Calculated properties

Formula	Symmetry	System	Method	Remark	Defect formation energy at mid-gap [eV]
SnGeS3	P21/c, no. 14	Fe dopant on a Ge site, at the defect's most favorable μ limit	r²SCAN+rVV10 with HSE06 band edges	further charges may be stable	0.28
Sn2Zr3Se8	C2/m, no. 12	Se interstitial, at the defect's most favorable μ limit	r²SCAN+rVV10 with HSE06 band edges	further charges may be stable	0.65
In2BaO4	P21/m, no. 11	Ba monovacancy, at the defect's most favorable μ limit	r²SCAN with HSE06 band edges	-	2.25
cinnabar-type HgSe	P3221	Li on Hg's site, in the growth that favours it most	r²SCAN+rVV10 with HSE06 band edges	further charges may be stable	0.32
alpha-AlPO4	-	Li interstitial defect, at the defect's most favorable μ limit	r²SCAN with HSE06 band edges	further charges may be stable	0.36
8H-ZnS	-	F dopant on a S site, Wyckoff 2b, x = 1/3, y = 2/3, z = 0.84, at the chemical potential limit most favourable to the defect	r²SCAN with HSE06 band edges	further charges may be stable	1.00
SnHgCu2Te2Se2	C2, no. 5	N dopant on a Te site, at the defect's most favorable μ limit	r²SCAN+rVV10 with HSE06 band edges	-	3.19
ZrMgN2	I41/amd, no. 141	Al dopant on a Mg site, at the defect's most favorable μ limit	r²SCAN with HSE06 band edges	-	0.24